Simulation summary

## BaAlGeF [P4/nmm, #129], holes
HSE06 + SOC results
thermopower at 300 K for a doping level of 1e+18 cm⁻³: 16 uV/K
thermopower at 300 K for a doping level of 1e+19 cm⁻³: 17 uV/K
thermopower at 300 K for a doping level of 1e+20 cm⁻³: 29 uV/K

## Hf₃GeO₈ [I4̄2m, #121], holes
r2SCAN + SOC results
thermopower at 300 K for a doping level of 1e+18 cm⁻³: 683 uV/K
thermopower at 300 K for a doping level of 1e+19 cm⁻³: 486 uV/K
thermopower at 300 K for a doping level of 1e+20 cm⁻³: 294 uV/K
thermopower at 300 K for a doping level of 1e+21 cm⁻³: 147 uV/K

## Sr2ScNbO6 [C2/m], holes
HSE06 + SOC results
thermopower at 300 K for a doping level of 1e+18 cm⁻³: 697 uV/K
thermopower at 300 K for a doping level of 1e+19 cm⁻³: 499 uV/K
thermopower at 300 K for a doping level of 1e+20 cm⁻³: 306 uV/K
thermopower at 300 K for a doping level of 1e+21 cm⁻³: 145 uV/K

## ordered Sn₀.₂₅Ge₀.₇₅Te [R3m, #160], holes
r2SCAN + SOC results
remark: The undoped crystal's own electrons and holes change the coefficient by 10 μV/K or more up to 10¹⁸ per cm³ at 300 K, up to 10¹⁹ at 600 K and up to 10¹⁹ at 900 K, and the second set's often at heavier doping and lower temperature too. Those values hang on the gap, and on giving electrons and holes the same relaxation time. r2SCAN usually makes a gap too narrow. HSE06 gives these bands a gap of 0.17 eV
thermopower at 300 K for a doping level of 1e+18 cm⁻³: 172 uV/K
thermopower at 300 K for a doping level of 1e+19 cm⁻³: 80 uV/K
thermopower at 300 K for a doping level of 1e+20 cm⁻³: 108 uV/K

## InSb₂S₄F [C2/m, #12], holes
HSE06 + SOC results
thermopower at 300 K for a doping level of 1e+18 cm⁻³: 595 uV/K
thermopower at 300 K for a doping level of 1e+19 cm⁻³: 397 uV/K
thermopower at 300 K for a doping level of 1e+20 cm⁻³: 203 uV/K
thermopower at 300 K for a doping level of 1e+21 cm⁻³: 42 uV/K

## pyrite-type MgTe₂, holes
r2SCAN + SOC results
thermopower at 300 K for a doping level of 1e+18 cm⁻³: 607 uV/K
thermopower at 300 K for a doping level of 1e+19 cm⁻³: 409 uV/K
thermopower at 300 K for a doping level of 1e+20 cm⁻³: 215 uV/K
thermopower at 300 K for a doping level of 1e+21 cm⁻³: 55 uV/K

## Al₄(P₂S₆)₃ [C2, #5], holes
HSE06 + SOC results
thermopower at 300 K for a doping level of 1e+18 cm⁻³: 625 uV/K
thermopower at 300 K for a doping level of 1e+19 cm⁻³: 428 uV/K
thermopower at 300 K for a doping level of 1e+20 cm⁻³: 238 uV/K
thermopower at 300 K for a doping level of 1e+21 cm⁻³: 95 uV/K

## MoO₃ [Pc, #7], electrons
HSE06 + SOC results
thermopower at 300 K for a doping level of 1e+18 cm⁻³: -632 uV/K
thermopower at 300 K for a doping level of 1e+19 cm⁻³: -435 uV/K
thermopower at 300 K for a doping level of 1e+20 cm⁻³: -244 uV/K
thermopower at 300 K for a doping level of 1e+21 cm⁻³: -87 uV/K